Simulation summary

compound  space group  theory  result
BaAlGeH  P3m1  r2SCAN  occupation n_4p per Ge atom 3.6; occupied Ge 4p band centre relative to the VBM -1.45 eV; occupation n_1s per H atom 1.3; occupied H 1s band centre relative to the VBM -4.36 eV
Nb10Ge6P  P-31m, trigonal  r2SCAN  occupation n_3p per P atom 3.4; P 3p-band center vs. EF (occupied states) -4.97 eV
CrNiMg30O32  P4/mmm, tetragonal  r2SCAN+U  occupation n_3d per Ni atom 8.2; occupied Ni 3d band centre relative to the VBM -5.98 eV; occupation n_3d per Cr atom 4.5; occupied Cr 3d band centre relative to the VBM -2.77 eV; occupation n_2p per O atom 5.5; occupied O 2p band centre relative to the VBM -5.73 eV
C15H10ClNO2  P-1, triclinic  r2SCAN+rVV10  occupation n_2p per N atom 3.3; occupied N 2p band centre relative to the VBM -5.64 eV; occupation n_3p per Cl atom 5.0; occupied Cl 3p band centre relative to the VBM -3.48 eV
BiIn6Mg  C2/m, monoclinic  r2SCAN  occupation n_5s per In atom 1.3; In 5s-band center vs. EF (occupied states) -5.10 eV; occupation n_5p per In atom 1.9; In 5p-band center vs. EF (occupied states) -3.02 eV; occupation n_6s per Bi atom 1.7; Bi 6s-band center vs. EF (occupied states) -10.90 eV
Sc2Ag3YSe6  C2/m, monoclinic  r2SCAN  occupation n_4d per Ag atom 9.9; occupied Ag 4d band centre relative to the VBM -3.21 eV; occupation n_4d per Y atom 1.8; occupation n_3d per Sc atom 1.6; occupation n_4p per Se atom 4.8; occupied Se 4p band centre relative to the VBM -2.66 eV
C4H8Cl3MoO2  P-1, triclinic  r2SCAN+rVV10  occupation n_4d per Mo atom 3.9; occupied Mo 4d band centre relative to the VBM -4.38 eV; occupation n_1s per H atom 0.7; occupied H 1s band centre relative to the VBM -5.51 eV; occupation n_2p per C atom 2.9; occupied C 2p band centre relative to the VBM -5.13 eV
PuSc2Ag2S6  C2/m, monoclinic  r2SCAN  occupation n_3p per S atom 4.7; occupied S 3p band centre relative to the VBM -2.45 eV
PtSc6As2S3  C2/m, monoclinic  r2SCAN  occupation n_3d per Sc atom 1.9; Sc 3d-band center vs. EF (occupied states) -3.13 eV; occupation n_5d per Pt atom 9.0; Pt 5d-band center vs. EF (occupied states) -3.72 eV; occupation n_4s per As atom 1.6; As 4s-band center vs. EF (occupied states) -11.46 eV
IrMn5  Amm2, orthorhombic  r2SCAN  occupation n_3d per Mn atom 5.6; Mn 3d-band center vs. EF (occupied states) -3.27 eV; occupation n_5d per Ir atom 8.2; Ir 5d-band center vs. EF (occupied states) -3.15 eV
BiMnZr4  Pnma, orthorhombic  r2SCAN  occupation n_4d per Zr atom 3.1; Zr 4d-band center vs. EF (occupied states) -1.58 eV; occupation n_3d per Mn atom 5.7; Mn 3d-band center vs. EF (occupied states) -2.39 eV; occupation n_6s per Bi atom 1.6; Bi 6s-band center vs. EF (occupied states) -11.70 eV
C8H18N4O4  P21/c, monoclinic  r2SCAN+rVV10  occupation n_2p per C atom 3.0; occupied C 2p band centre relative to the VBM -5.02 eV; occupation n_1s per H atom 0.7; occupied H 1s band centre relative to the VBM -5.09 eV; occupation n_2p per O atom 4.2; occupied O 2p band centre relative to the VBM -4.01 eV
V2RhBaO8  P-3, trigonal  r2SCAN  occupation n_5p per Ba atom 5.9; occupied Ba 5p band centre relative to the VBM -11.16 eV; occupation n_4d per Rh atom 6.8; occupied Rh 4d band centre relative to the VBM -3.39 eV; occupation n_3d per V atom 3.0; occupied V 3d band centre relative to the VBM -3.82 eV
C5H7N3O2  P-1  r2SCAN+rVV10  occupation n_2p per C atom 2.7; occupied C 2p band centre relative to the VBM -4.72 eV; occupation n_1s per H atom 0.7; occupied H 1s band centre relative to the VBM -4.78 eV; occupation n_2p per O atom 4.4; occupied O 2p band centre relative to the VBM -3.18 eV
Mg3Cs2I8  C2/m, monoclinic  r2SCAN+rVV10  occupation n_5p per Cs atom 6.0; occupied Cs 5p band centre relative to the VBM -7.54 eV; occupation n_5p per I atom 5.7; occupied I 5p band centre relative to the VBM -1.34 eV
Ni5Mg7Ca  Imm2, orthorhombic  r2SCAN  occupation n_3d per Ni atom 9.1; Ni 3d-band center vs. EF (occupied states) -1.51 eV
Fr2Hg3Sn2S8  P-1  r2SCAN+rVV10  occupation n_5d per Hg atom 9.9; occupied Hg 5d band centre relative to the VBM -6.18 eV; occupation n_5s per Sn atom 1.2; occupied Sn 5s band centre relative to the VBM -8.06 eV; occupation n_5p per Sn atom 2.0; occupation n_3p per S atom 4.8
europium oxybromide  P4/nmm, tetragonal  r2SCAN+rVV10  occupation n_4p per Br atom 5.3; Br 4p-band center vs. EF (occupied states) -1.80 eV
Ba2HgWO6  C2/m  r2SCAN  occupation n_5p per Ba atom 5.9; occupied Ba 5p band centre relative to the VBM -10.92 eV; occupation n_5d per Hg atom 9.9; occupied Hg 5d band centre relative to the VBM -5.12 eV; occupation n_5d per W atom 3.1; occupied W 5d band centre relative to the VBM -4.22 eV
CsBa2YBr8  P2/m  r2SCAN+rVV10  occupation n_5p per Cs atom 6.0; occupied Cs 5p band centre relative to the VBM -6.46 eV; occupation n_5p per Ba atom 6.0; occupied Ba 5p band centre relative to the VBM -11.56 eV; occupation n_4d per Y atom 1.6; occupation n_4p per Br atom 5.6
PtBa2Ge  P21/m, monoclinic  r2SCAN  occupation n_4p per Ge atom 3.8; Ge 4p-band center vs. EF (occupied states) -2.01 eV
TiNiSi-type SnPdYb  -  r2SCAN  occupation n_5d per Yb atom 1.8; Yb 5d-band center vs. EF (occupied states) -3.23 eV; occupation n_4f per Yb atom 13.7; Yb 4f-band center vs. EF (occupied states) -0.30 eV; occupation n_4d per Pd atom 9.3; Pd 4d-band center vs. EF (occupied states) -3.31 eV
Rh3CaO4  Pm-3n, cubic  r2SCAN  occupation n_4d per Rh atom 7.6; Rh 4d-band center vs. EF (occupied states) -2.30 eV; occupation n_2p per O atom 5.0; O 2p-band center vs. EF (occupied states) -5.10 eV
UCeRb2Te4  P2/m, monoclinic  r2SCAN+rVV10  occupation n_4p per Rb atom 6.0; occupied Rb 4p band centre relative to the VBM -12.15 eV; occupation n_5d per Ce atom 1.8; occupation n_4f per Ce atom 1.2; occupied Ce 4f band centre relative to the VBM -0.65 eV; occupation n_6d per U atom 1.9